| Formula | Space group | Theory | Result |
|---|---|---|---|
| Th2IrI2 (thorium iridium iodide) | C2/m, No. 12 | r2SCAN+rVV10 | Th-site Vzz -15.2 ×10²¹ V/m²; η of the EFG at Th 0.37; size of the Th NMR quadrupolar coupling CQ 1143 MHz; highest NQR transition frequency for Th 334 MHz; I-site Vzz 3.23 ×10²¹ V/m²; η of the EFG at I 0.36 |
| Mg2Hf2Zr intermetallic | I4/mmm, No. 139 | DFT (r2SCAN) | Mg-site Vzz -0.05 ×10²¹ V/m²; η of the EFG at Mg 0.00; size of the Mg NMR quadrupolar coupling CQ 0.242 MHz; highest NQR transition frequency for Mg 0.073 MHz; Hf-site Vzz 8.58 ×10²¹ V/m²; η of the EFG at Hf 0.00 |
| LaYMo2O8 (lanthanum yttrium molybdenum oxide) | I-4, No. 82 | r2SCAN+U | La-site Vzz -0.67 ×10²¹ V/m²; η of the EFG at La 0.09; size of the La NMR quadrupolar coupling CQ 3.33 MHz; highest NQR transition frequency for La 0.713 MHz; Y-site Vzz -0.111 ×10²¹ V/m²; η of the EFG at Y 0.15 |
| Ba2Pd3AuIn4 intermetallic | P-4m2, No. 115 | DFT (r2SCAN) | Ba-site Vzz 0.67 ×10²¹ V/m²; size of the Ba NMR quadrupolar coupling CQ 3.81 MHz; highest NQR transition frequency for Ba 1.92 MHz |